DFT results

cubic Ca3Pd6Sn2 (Im-3m)
functional: DFT (r2SCAN)
shear modulus of elasticity: 32.0 GPa
Young's modulus E: 82.6 GPa
Poisson ratio: 0.29
density ρ: 7.15 g cm⁻³
bulk modulus: 66.0 GPa
universal anisotropy index A^U: 0.92

cubic Co2FeNi (Fm-3m)
functional: DFT (r2SCAN)
shear modulus of elasticity: 86 GPa
Young's modulus E: 225 GPa

tetragonal Ag5AuBa8 (I-4)
functional: DFT (r2SCAN)
shear modulus of elasticity: 5.4 GPa
Young's modulus E: 14.9 GPa
Poisson ratio: 0.37
density ρ: 5.58 g cm⁻³
bulk modulus: 19.3 GPa
universal anisotropy index A^U: 3.7

hexagonal AsC2Hf2PTa2 (P63mc)
functional: DFT (r2SCAN)
shear modulus of elasticity: 152 GPa
Young's modulus E: 369 GPa